First-principles data

| Crystal | Symmetry | Case | Method | Remark | Result |
|---|---|---|---|---|---|
| GeLa3Pd3 | Imm2 | - | r²SCAN | - | modulus of elasticity in shear 18.1 GPa; Young's modulus E 50.0 GPa; negative ratio of transverse to axial strain 0.38; density 7.73 g/cc; hydrostatic bulk modulus 72.1 GPa; AU 0.40 |
| ordered Ga0.5Al0.5Te | P-6m2 | Te vacancy defect, site 2i at 2/3 1/3 0.14 | HSE06 | - | trap level Et − Ev (0/-1) 0.66 eV; trap depth Ec − Et (0/-1) 0.54 eV; trap level Et − Ev (-1/-2) 0.90 eV; trap depth Ec − Et (-1/-2) 0.30 eV |
| Fe6Ge2P | P-62m | - | r²SCAN | - | Fermi-level DOS projected onto Fe 3d orbitals (per eV per Fe atom) 0.61; Fermi-level DOS projected onto Ge 4s orbitals (per eV per Ge atom) 0.044; Fermi-level DOS projected onto Ge 4p orbitals (per eV per Ge atom) 0.20; Fermi-level DOS projected onto P 3p orbitals (per eV per P atom) 0.17 |
| BCMoZr | Cmcm | - | r²SCAN | - | bulk modulus K 266 GPa |
| AlAu3 | P4/mmm | - | PBEsol | doubtful | mean magnitude of the group velocity on the Fermi surface 10.50 10⁵ m/s |
| V0.25Rh0.75O2 | Pmma | statistically disordered mixed crystal | r2SCAN+U | - | mean V–O NN distance 1.91 angstrom; mean Rh–O NN distance 1.97 angstrom |
| Al2InSb3 | Cc | Sn substituting for In | r2SCAN+rVV10 with HSE06 band edges | - | number of unpaired spins in charge state +1 0.00; number of unpaired spins in charge state 0 1; number of unpaired spins in charge state -1 0.00 |
| O8PVY2 (310) surface | I-4m2 | terminated by O over O, YVO (out of YVO2) and O, from the bulk band edges | r²SCAN | - | conduction band minimum below the vacuum level 4.5 eV |
| β-O5PV2 | I41/amd | - | r²SCAN | - | mean atomic spin moment of vanadium including its induced spin density 2.49 Bohr magnetons |
| As3InS6 | Cmc21 | - | PBEsol | - | harmonic average of the effective mass of holes over crystal directions 0.904 mₑ |
| Al3Cu2Hf2NiY | Amm2 | - | r²SCAN | - | closest Cu–Al contact distance 2.46 angstrom; closest Ni–Al contact distance 2.48 angstrom; closest Hf–Ni contact distance 2.64 angstrom; closest Y–Ni contact distance 2.81 angstrom |
| aluminum monoxycarbide (Al2CO) | Pna21 | - | r²SCAN | - | mean Bader atomic volume of aluminum 4.2 Å3; mean Bader atomic volume of carbon 21.2 Å3; mean Bader atomic volume of oxygen 14.9 Å3 |
| AuGaS2 | Ibam | - | HSE06+D3 | - | calculated band gap 1.8 eV |
| BGaNP (11-20) surface | P3m1 | 9.5 Å film | r²SCAN | - | E_vac − E_VBM 5.2 eV |
| ErK3O9Os2 | P-3m1 | - | r²SCAN | - | net magnetic moment excluding 4f moments 0.00 μB per formula unit |
| Br6Pb2Pd | P21/c | - | r2SCAN+SOC | The undoped crystal's own electrons and holes change the coefficient by 10 μV/K or more up to 10¹⁸ per cm³ at 900 K, and the second set's often at heavier doping and lower temperature too. Those values hang on the gap, and on giving electrons and holes the same relaxation time. r2SCAN usually makes a gap too narrow. HSE06 gives these bands a gap of 2.34 eV | σ/τ (undoped, best-conducting axis, 600 K) 4.8e-05 ×10¹⁸ per Ω m s; σ/τ (undoped, best-conducting axis, 900 K) 0.0042 ×10¹⁸ per Ω m s; undoped conductivity-to-relaxation-time ratio in the second most conductive principal direction at 600 K 3.5e-05 ×10¹⁸ per Ω m s; undoped conductivity-to-relaxation-time ratio in the second most conductive principal direction at 900 K 0.0031 ×10¹⁸ per Ω m s; lowest principal conductivity over scattering time at 600 K without doping 1.4e-05 ×10¹⁸ per Ω m s; lowest principal conductivity over scattering time at 900 K without doping 0.0010 ×10¹⁸ per Ω m s |